1. MnRhIr [P4/mmm], transition: Néel: r2SCAN disordered spins mean-field estimate of T_N from the spin-disordered state 1716 K
2. alpha-Fe2O3 [R-3c], transition: Néel: r2SCAN disordered spins, mean field mean-field estimate of T_N from the spin-disordered state 1343 K